r2SCAN+U+rVV10 gives V$_{2}$OBr$_{4}$ in C2/c a volume of the unit cell of 673.4 Å³ and a number of atoms in the cell of 28.
PBEsol predicts that PdCu$_{2}$Sn$_{2}$ in P-6m2 has a conventional cell volume of 88.39 Å³, a number of formula units Z of 1 and a volume per atom of 17.68 Å³.
SevenNet-l3i5 (machine-learned potential) gives TiOsTl$_{2}$ in F-43m a unit-cell volume (16 atoms) of 314.6 Å³.
r²SCAN gives cubic VN a unit cell volume of 69.22 Å³ and a number of formula units Z of 4.
r2SCAN+rVV10 gives CuCl2 in C2/c a conventional cell volume of 243.2 Å³ and a number of formula units Z of 4.
PBEsol predicts that ordered MgS$_{0.25}$Te$_{0.75}$ in P3m1 has a volume of the conventional unit cell of 243.1 Å³ and a number of atoms in the cell of 8.
revPBE predicts that CuAg$_{3}$Cl$_{4}$ in P-43m has a cell volume V of 211.9 Å³, a number of atoms in the cell of 8 and a volume per atom of 26.49 Å³.
PBEsol+D3 gives RbAgH$_{2}$Br$_{4}$ in I222 a cell volume (16 atoms) of 410.5 Å³.